crystal; space group; theory; result
BaPtBe; Cmce, #64; r2SCAN+rVV10; conventional cell volume (24 atoms) 568.8 Å³
Ca3CdCu2O6; P2/m, #10; SevenNet-0 (machine-learned potential); "conventional cell volume (12 atoms) 154.9 Å³; volume per atom 12.91 Å³"
kesterite CuAgZnSnSe4; -; PET-OMat-S (machine-learned potential); "conventional cell volume 407.8 Å³; number of atoms in the cell 16; volume per atom 25.49 Å³"
Au2CuSn3; Cmcm, #63; DFT-r2SCAN; "conventional cell volume 518.9 Å³; number of atoms in the cell 24"
HfPd6In; P4/mmm, #123; PET-OMat-S (machine-learned potential); conventional cell volume (Z = 1) 130.4 Å³
Zr3Cu4Sn6; I4/mmm; DFT-r2SCAN; "conventional cell volume 509.1 Å³; number of formula units Z 2; volume per atom 19.58 Å³"
LaCuOSe; P4/nmm, #129; MACE-MPA-0 (machine-learned potential); "conventional cell volume 147.2 Å³; number of formula units Z 2"
Li2S; P42/mnm; PET-OMat-S+D3(BJ) (machine-learned potential); "conventional cell volume 102.0 Å³; number of formula units Z 2; volume per atom 17.00 Å³"
Ti3Al2; C2/m, #12; DFT-PBEsol; "conventional cell volume (Z = 2) 160.6 Å³; volume per atom 16.06 Å³"
CsAcSiS4; P212121; HSEsol; "conventional cell volume 806.1 Å³; number of formula units Z 4"
Nb2TiC3; Immm, #71; DFT-r2SCAN; "conventional cell volume (12 atoms) 130.8 Å³; volume per atom 10.90 Å³"
ScSbTe3; P3m1, #156; DFT (LDA); "conventional cell volume 168.4 Å³; number of formula units Z 1; volume per atom 33.68 Å³"
Ti2Nb5Pd; I4/mmm, #139; PET-MAD-S 1.6 (machine-learned potential); conventional cell volume (Z = 2) 275.4 Å³
Ca2CuGa; Fm-3m, #225; DFT-HSE06; conventional cell volume (16 atoms) 387.5 Å³
TlScSnF6; P3; DFT-r2SCAN; "conventional cell volume (Z = 1) 157.0 Å³; volume per atom 17.45 Å³"
Cs2AgInCl6 double perovskite; Fm-3m, #225; PET-OMAD-S (machine-learned potential); "conventional cell volume (40 atoms) 1119 Å³; volume per atom 27.97 Å³"
Cu2Ga2SeSTe2; C2, #5; DFT-HSE06; "conventional cell volume 383.2 Å³; number of formula units Z 2"
Hg3Zn2S5; I-4m2, #119; DFT-PBEsol; "conventional cell volume 455.9 Å³; number of formula units Z 2"
InNa3O2; Pmmm; r2SCAN+D4; conventional cell volume (6 atoms) 101.3 Å³
Rb2FCl; P4/mmm, #123; PET-MAD-S 1.6 (machine-learned potential); conventional cell volume (4 atoms) 121.9 Å³
Hg3Be2Te5; R-3m, #166; PET-OMAD-S (machine-learned potential); "conventional cell volume (hexagonal axes) 708.1 Å³; number of formula units Z 3"
CoMnF6; R-3, #148; PBE+U; "conventional cell volume (hexagonal axes) 310.8 Å³; number of atoms in the cell 24; volume per atom 12.95 Å³"
TaW2B3; Cmcm, #63; r2SCAN+D4; "conventional cell volume (Z = 4) 253.0 Å³; volume per atom 10.54 Å³"
ordered ZnS0.5Te0.5; P3m1, #156; DFT (LDA); "conventional cell volume 92.90 Å³; number of atoms in the cell 4"